| Compound | Symmetry | System | Functional | Remark | Result |
|---|---|---|---|---|---|
| P2TeSe6 | R3 | electrons | HSE06 with spin–orbit coupling | - | 600 K Seebeck coefficient when doped to 1e+18 carriers per cubic centimeter -688 μV/K; 600 K Seebeck coefficient when doped to 1e+19 carriers per cubic centimeter -490 μV/K; 600 K Seebeck coefficient when doped to 1e+20 carriers per cubic centimeter -294 μV/K; 600 K Seebeck coefficient when doped to 1e+21 carriers per cubic centimeter -115 μV/K |
| Sr3SiO | Imma | conduction electrons | HSE06 with spin–orbit coupling | - | 600 K Seebeck coefficient when doped to 1e+18 carriers per cubic centimeter -463 μV/K; 600 K Seebeck coefficient when doped to 1e+19 carriers per cubic centimeter -276 μV/K; 600 K Seebeck coefficient when doped to 1e+20 carriers per cubic centimeter -115 μV/K |
| SnTa2O6 | C2/m | electrons | r2SCAN with spin–orbit coupling | - | 600 K Seebeck coefficient when doped to 1e+18 carriers per cubic centimeter -691 μV/K; 600 K Seebeck coefficient when doped to 1e+19 carriers per cubic centimeter -493 μV/K; 600 K Seebeck coefficient when doped to 1e+20 carriers per cubic centimeter -299 μV/K; 600 K Seebeck coefficient when doped to 1e+21 carriers per cubic centimeter -130 μV/K |
| Sb2S3 | P2_1/m | p-type carriers | r2SCAN with spin–orbit coupling | The undoped crystal's own electrons and holes change the coefficient by 10 μV/K or more up to 10¹⁸ per cm³ at 900 K, and the second set's often at heavier doping and lower temperature too. Those values hang on the gap, and on giving electrons and holes the same relaxation time. r2SCAN usually makes a gap too narrow | 600 K Seebeck coefficient when doped to 1e+18 carriers per cubic centimeter 623 μV/K; 600 K Seebeck coefficient when doped to 1e+19 carriers per cubic centimeter 426 μV/K; 600 K Seebeck coefficient when doped to 1e+20 carriers per cubic centimeter 238 μV/K; 600 K Seebeck coefficient when doped to 1e+21 carriers per cubic centimeter 102 μV/K |
| ordered ZnTe0.5Se0.5 | R3m | conduction electrons | HSE06 with spin–orbit coupling | - | 600 K Seebeck coefficient when doped to 1e+18 carriers per cubic centimeter -336 μV/K; 600 K Seebeck coefficient when doped to 1e+19 carriers per cubic centimeter -156 μV/K; 600 K Seebeck coefficient when doped to 1e+20 carriers per cubic centimeter -49 μV/K |
| NaGaO2 | Pna2_1 | p-type carriers | HSE06 with spin–orbit coupling | - | 600 K Seebeck coefficient when doped to 1e+18 carriers per cubic centimeter 792 μV/K; 600 K Seebeck coefficient when doped to 1e+19 carriers per cubic centimeter 594 μV/K; 600 K Seebeck coefficient when doped to 1e+20 carriers per cubic centimeter 397 μV/K; 600 K Seebeck coefficient when doped to 1e+21 carriers per cubic centimeter 211 μV/K |
| AgZnPO4 | P2_1/c | conduction electrons | r2SCAN with spin–orbit coupling | - | 600 K Seebeck coefficient when doped to 1e+18 carriers per cubic centimeter -490 μV/K; 600 K Seebeck coefficient when doped to 1e+19 carriers per cubic centimeter -295 μV/K; 600 K Seebeck coefficient when doped to 1e+20 carriers per cubic centimeter -123 μV/K |
| DyRh3C | Pm-3m | electrons | HSE06 | - | 600 K Seebeck coefficient when doped to 1e+18 carriers per cubic centimeter -11 μV/K; 600 K Seebeck coefficient when doped to 1e+19 carriers per cubic centimeter -11 μV/K; 600 K Seebeck coefficient when doped to 1e+20 carriers per cubic centimeter -12 μV/K; 600 K Seebeck coefficient when doped to 1e+21 carriers per cubic centimeter -16 μV/K |
| CaF2-type UN2 | - | conduction electrons | HSE06 with spin–orbit coupling | - | 600 K Seebeck coefficient when doped to 1e+18 carriers per cubic centimeter -772 μV/K; 600 K Seebeck coefficient when doped to 1e+19 carriers per cubic centimeter -574 μV/K; 600 K Seebeck coefficient when doped to 1e+20 carriers per cubic centimeter -378 μV/K; 600 K Seebeck coefficient when doped to 1e+21 carriers per cubic centimeter -196 μV/K |
| orthorhombic CaTiO3 | Pnma | p-type carriers | HSE06 with spin–orbit coupling | - | 600 K Seebeck coefficient when doped to 1e+18 carriers per cubic centimeter 854 μV/K; 600 K Seebeck coefficient when doped to 1e+19 carriers per cubic centimeter 656 μV/K; 600 K Seebeck coefficient when doped to 1e+20 carriers per cubic centimeter 458 μV/K; 600 K Seebeck coefficient when doped to 1e+21 carriers per cubic centimeter 270 μV/K |
| CaH2P2O7 | C2/c | conduction electrons | HSE06 with spin–orbit coupling | - | 600 K Seebeck coefficient when doped to 1e+18 carriers per cubic centimeter -500 μV/K; 600 K Seebeck coefficient when doped to 1e+19 carriers per cubic centimeter -304 μV/K; 600 K Seebeck coefficient when doped to 1e+20 carriers per cubic centimeter -129 μV/K |
| RbAl(SO4)2 | P-3m1 | p-type carriers | r2SCAN with spin–orbit coupling | - | 600 K Seebeck coefficient when doped to 1e+18 carriers per cubic centimeter 843 μV/K; 600 K Seebeck coefficient when doped to 1e+19 carriers per cubic centimeter 645 μV/K; 600 K Seebeck coefficient when doped to 1e+20 carriers per cubic centimeter 446 μV/K; 600 K Seebeck coefficient when doped to 1e+21 carriers per cubic centimeter 247 μV/K |
| Ba6Te2Se3S | C2/m | p-type carriers | HSE06 with spin–orbit coupling | - | 600 K Seebeck coefficient when doped to 1e+18 carriers per cubic centimeter 572 μV/K; 600 K Seebeck coefficient when doped to 1e+19 carriers per cubic centimeter 377 μV/K; 600 K Seebeck coefficient when doped to 1e+20 carriers per cubic centimeter 199 μV/K; 600 K Seebeck coefficient when doped to 1e+21 carriers per cubic centimeter 76 μV/K |
| antiperovskite Y3InC | - | p-type carriers | r2SCAN with spin–orbit coupling | The undoped crystal's own electrons and holes change the coefficient by 10 μV/K or more up to 10²⁰ per cm³ at 300 K, up to 10²⁰ at 600 K and up to 10²¹ at 900 K, and the second set's often at heavier doping and lower temperature too. Those values, of which some even have their sign reversed, hang on the overlap, and on giving electrons and holes the same relaxation time. r2SCAN can close a real gap. HSE06 gives these bands no gap | 600 K Seebeck coefficient when doped to 1e+18 carriers per cubic centimeter -30 μV/K; 600 K Seebeck coefficient when doped to 1e+19 carriers per cubic centimeter -27 μV/K; 600 K Seebeck coefficient when doped to 1e+20 carriers per cubic centimeter 7 μV/K; 600 K Seebeck coefficient when doped to 1e+21 carriers per cubic centimeter 92 μV/K |
| CaSeO3 | P2_1/c | conduction electrons | r2SCAN with spin–orbit coupling | - | 600 K Seebeck coefficient when doped to 1e+18 carriers per cubic centimeter -685 μV/K; 600 K Seebeck coefficient when doped to 1e+19 carriers per cubic centimeter -486 μV/K; 600 K Seebeck coefficient when doped to 1e+20 carriers per cubic centimeter -291 μV/K; 600 K Seebeck coefficient when doped to 1e+21 carriers per cubic centimeter -121 μV/K |
| Ba3(AsO4)2 | R-3m | p-type carriers | HSE06 with spin–orbit coupling | - | 600 K Seebeck coefficient when doped to 1e+18 carriers per cubic centimeter 800 μV/K; 600 K Seebeck coefficient when doped to 1e+19 carriers per cubic centimeter 602 μV/K; 600 K Seebeck coefficient when doped to 1e+20 carriers per cubic centimeter 404 μV/K; 600 K Seebeck coefficient when doped to 1e+21 carriers per cubic centimeter 211 μV/K |
| Th(NO3)2(OH)2·2H2O | C2/c | p-type carriers | r2SCAN with spin–orbit coupling | The holes are so heavy that they may hop rather than move in bands, which the calculation assumes | 600 K Seebeck coefficient when doped to 1e+18 carriers per cubic centimeter 840 μV/K; 600 K Seebeck coefficient when doped to 1e+19 carriers per cubic centimeter 642 μV/K; 600 K Seebeck coefficient when doped to 1e+20 carriers per cubic centimeter 443 μV/K; 600 K Seebeck coefficient when doped to 1e+21 carriers per cubic centimeter 243 μV/K |
| In7GaP8 | F-43m | holes | HSE06 with spin–orbit coupling | - | 600 K Seebeck coefficient when doped to 1e+18 carriers per cubic centimeter 622 μV/K; 600 K Seebeck coefficient when doped to 1e+19 carriers per cubic centimeter 424 μV/K; 600 K Seebeck coefficient when doped to 1e+20 carriers per cubic centimeter 236 μV/K; 600 K Seebeck coefficient when doped to 1e+21 carriers per cubic centimeter 86 μV/K |
| CuSiAsS | R3m | conduction electrons | r2SCAN with spin–orbit coupling | The undoped crystal's own electrons and holes change the coefficient by 10 μV/K or more up to 10¹⁹ per cm³ at 600 K and up to 10¹⁹ at 900 K, and the second set's often at heavier doping and lower temperature too. Those values hang on the gap, and on giving electrons and holes the same relaxation time. r2SCAN usually makes a gap too narrow. HSE06 gives these bands a gap of 0.99 eV | 600 K Seebeck coefficient when doped to 1e+18 carriers per cubic centimeter -270 μV/K; 600 K Seebeck coefficient when doped to 1e+19 carriers per cubic centimeter -364 μV/K; 600 K Seebeck coefficient when doped to 1e+20 carriers per cubic centimeter -202 μV/K; 600 K Seebeck coefficient when doped to 1e+21 carriers per cubic centimeter -86 μV/K |
| Cu2ZnGeTe4 | I-42m | conduction electrons | r2SCAN with spin–orbit coupling | The undoped crystal's own electrons and holes change the coefficient by 10 μV/K or more up to 10²⁰ per cm³ at 300 K, up to 10²⁰ at 600 K and up to 10²⁰ at 900 K, and the second set's often at heavier doping and lower temperature too. Those values hang on the overlap, and on giving electrons and holes the same relaxation time. r2SCAN can close a real gap. HSE06 gives these bands a gap of 0.22 eV | 600 K Seebeck coefficient when doped to 1e+18 carriers per cubic centimeter -8 μV/K; 600 K Seebeck coefficient when doped to 1e+19 carriers per cubic centimeter -12 μV/K; 600 K Seebeck coefficient when doped to 1e+20 carriers per cubic centimeter -42 μV/K; 600 K Seebeck coefficient when doped to 1e+21 carriers per cubic centimeter -52 μV/K |
| brannerite-type MgV2O6 | - | conduction electrons | r2SCAN with spin–orbit coupling | - | 600 K Seebeck coefficient when doped to 1e+18 carriers per cubic centimeter -853 μV/K; 600 K Seebeck coefficient when doped to 1e+19 carriers per cubic centimeter -655 μV/K; 600 K Seebeck coefficient when doped to 1e+20 carriers per cubic centimeter -457 μV/K; 600 K Seebeck coefficient when doped to 1e+21 carriers per cubic centimeter -261 μV/K |
| α-SnS | Pnma | conduction electrons | r2SCAN with spin–orbit coupling | The undoped crystal's own electrons and holes change the coefficient by 10 μV/K or more up to 10¹⁸ per cm³ at 900 K, and the second set's often at heavier doping and lower temperature too. Those values hang on the gap, and on giving electrons and holes the same relaxation time. r2SCAN usually makes a gap too narrow. HSE06 gives these bands a gap of 1.17 eV | 600 K Seebeck coefficient when doped to 1e+18 carriers per cubic centimeter -500 μV/K; 600 K Seebeck coefficient when doped to 1e+19 carriers per cubic centimeter -307 μV/K; 600 K Seebeck coefficient when doped to 1e+20 carriers per cubic centimeter -157 μV/K; 600 K Seebeck coefficient when doped to 1e+21 carriers per cubic centimeter -78 μV/K |
| C14H16N2O8Zn | P-1 | electrons | HSE06 with spin–orbit coupling | - | 600 K Seebeck coefficient when doped to 1e+18 carriers per cubic centimeter -676 μV/K; 600 K Seebeck coefficient when doped to 1e+19 carriers per cubic centimeter -478 μV/K; 600 K Seebeck coefficient when doped to 1e+20 carriers per cubic centimeter -280 μV/K; 600 K Seebeck coefficient when doped to 1e+21 carriers per cubic centimeter -84 μV/K |
| Bi2Ge3Se6 | R3m | conduction electrons | r2SCAN with spin–orbit coupling | The undoped crystal's own electrons and holes change the coefficient by 10 μV/K or more up to 10²¹ per cm³ at 300 K, up to 10²¹ at 600 K and up to 10²¹ at 900 K, and the second set's often at heavier doping and lower temperature too. Those values hang on the overlap, and on giving electrons and holes the same relaxation time. r2SCAN can close a real gap. HSE06 gives these bands no gap | 600 K Seebeck coefficient when doped to 1e+18 carriers per cubic centimeter -7 μV/K; 600 K Seebeck coefficient when doped to 1e+19 carriers per cubic centimeter -7 μV/K; 600 K Seebeck coefficient when doped to 1e+20 carriers per cubic centimeter -7 μV/K; 600 K Seebeck coefficient when doped to 1e+21 carriers per cubic centimeter -14 μV/K |